First-principles data

When Ti3Co4Cu (R-3m) is calculated with r²SCAN, the unit cell volume (hexagonal axes) is 300.0 Å³ and the number of formula units Z is 3. When Gd2O3 (R-3c) is calculated with r²SCAN, the volume of the conventional unit cell (hexagonal axes) is 459.0 Å³ and the number of atoms in the cell is 30. When Heusler MnNi2Ge (Fm-3m) is calculated with GGA-PBE, the cell volume is 195.8 Å³ and the number of formula units Z is 4. When CaPt2Au4 (I4/mmm) is calculated with MACE-MPA-0 (machine-learned potential), the cell volume (Z = 2) is 268.2 Å³. When orthorhombic SrSnO3 (Pnma) is calculated with MACE-MPA-0 (machine-learned potential), the volume of the unit cell (Z = 4) is 274.3 Å³. We ran r²SCAN on GdCuO3 (R-3c) and found that its conventional cell volume (hexagonal axes) is 325.2 Å³ and its number of formula units Z is 6. We ran r²SCAN on Mg2Ir2Si (Immm) and found that its cell volume (10 atoms) is 165.5 Å³. We ran GGA-PBEsol on A15 V3Ga and found that its cell volume is 105.2 Å³ and its number of atoms in the cell is 8. We ran r²SCAN+rVV10 on Rb2Mg2BrCl5 (P4/mmm) and found that its cell volume is 508.0 Å³ and its number of atoms in the cell is 20. When 8H-ZnS is calculated with Stillinger-Weber (force field), the unit cell volume is 316.0 Å³ and the number of formula units Z is 8. When BaSn4AsTe4 (R-3m) is calculated with r²SCAN, the unit cell volume (hexagonal axes) is 974.4 Å³ and the number of atoms in the cell is 30. When HfZrO4 (Cmmm) is calculated with GGA-PBE, the cell volume (12 atoms) is 155.5 Å³. When InAlO3 (P63/mmc) is calculated with PET-MAD-S 1.6 (machine-learned potential), the cell volume (Z = 2) is 108.7 Å³ and the volume per atom is 10.87 Å³. We ran PET-MAD-S 1.6 (machine-learned potential) on vacancy-ordered double perovskite Cs2PtCl6 and found that its volume of the conventional unit cell (36 atoms) is 1105 Å³. We ran SevenNet-l3i5 (machine-learned potential) on Fe4GeSi3 (R3) and found that its unit cell volume (hexagonal axes) is 272.1 Å³ and its number of formula units Z is 3. When RbNa2Au3BiP (R3m) is calculated with r²SCAN, the conventional cell volume (hexagonal axes, Z = 3) is 626.9 Å³. When Mn22FeC6 (Fm-3m) is calculated with r²SCAN, the conventional cell volume (116 atoms) is 1230 Å³. We ran r²SCAN on KBa4Zn2Al3Bi (P3m1) and found that its unit cell volume (Z = 1) is 355.7 Å³. When Pb4GeCSn2 (R3m) is calculated with rev-vdW-DF2, the unit cell volume (hexagonal axes) is 805.5 Å³ and the number of formula units Z is 3. When WMo3 (P4/mmm) is calculated with PET-OMat-S (machine-learned potential), the unit cell volume (4 atoms) is 63.53 Å³. We ran MACE-MPA-0 (machine-learned potential) on Pb2TaTiO6 (Fm-3m) and found that its volume of the unit cell is 530.5 Å³ and its number of atoms in the cell is 40. We ran MACE-MPA-0 (machine-learned potential) on Nb5MoN6 (P-6m2) and found that its unit cell volume is 129.1 Å³ and its number of atoms in the cell is 12. When Fe2CoNi (Pmmm) is calculated with GGA-PBEsol, the volume of the conventional unit cell is 43.08 Å³, the number of formula units Z is 1 and the volume per atom is 10.77 Å³. When Rb2LiRhF6 (Fm-3m) is calculated with PET-MAD-S 1.6 (machine-learned potential), the cell volume (Z = 4) is 558.0 Å³.